compound; symmetry; functional; remark; result
TbPd₄Au₃; I4/mmm; r2SCAN; -; "volume of the conventional unit cell 271.7 Å³; number of atoms in the cell 16; volume per atom 16.98 Å³"
YPdGe₂; Cmcm; SevenNet-l3i5 (machine-learned potential); -; "volume of the conventional unit cell 318.9 Å³; number of atoms in the cell 16"
Zr₅O₈; R-3m; MACE-MPA-0 (machine-learned potential); doubtful: it relaxed to a cell whose proportions differ from the given one's by over 8%; volume of the conventional unit cell (hexagonal axes, 39 atoms) 547.0 Å³
Pt₆ZnSb; Fm-3m; PET-OMat-S (machine-learned potential); -; "volume of the conventional unit cell 512.2 Å³; number of atoms in the cell 32"
YTiZrIr₂; I-4m2; TM; -; "volume of the conventional unit cell 204.3 Å³; number of atoms in the cell 10"
Na₃Ca₂SbS₆; C2/m; r2SCAN; -; volume of the conventional unit cell (24 atoms) 540.0 Å³
Ti₃NbN₄; P4/mmm; PBEsol; -; "volume of the conventional unit cell 77.08 Å³; number of formula units Z 1"
Hf₄Co₂Cu; R-3m; PET-MAD-S 1.6 (machine-learned potential); -; "volume of the conventional unit cell (hexagonal axes) 363.7 Å³; number of formula units Z 3"
Ti₂CN; Cmc2₁; OFR2; -; "volume of the conventional unit cell (Z = 4) 162.5 Å³; volume per atom 10.16 Å³"
Zr₂CoPd₃Ge₃; Amm2; SevenNet-l3i5 (machine-learned potential); doubtful: it relaxed to a cell whose proportions differ from the given one's by over 8%; volume of the conventional unit cell (Z = 2) 296.4 Å³
Rh₃Pt₆Zn₂Cd; C2/m; r2SCAN+rVV10+SOC; -; "volume of the conventional unit cell (Z = 2) 350.0 Å³; volume per atom 14.58 Å³"
Ga₃AlP₃Sb; Cm; PBEsol; -; "volume of the conventional unit cell (16 atoms) 354.4 Å³; volume per atom 22.15 Å³"
Mg₂CuSi₂; P4/mbm; r2SCAN; -; "volume of the conventional unit cell 164.3 Å³; number of atoms in the cell 10"
CaHg₈Zn₇O₁₆; C2/m; r2SCANh; -; "volume of the conventional unit cell 882.6 Å³; number of formula units Z 2"
scandium monoselenide; P-6m2; MACE-MPA-0 (machine-learned potential); -; volume of the conventional unit cell (Z = 1) 41.50 Å³
Be₄CoAl; F-43m; HSE06; -; "volume of the conventional unit cell 207.0 Å³; number of formula units Z 4; volume per atom 8.625 Å³"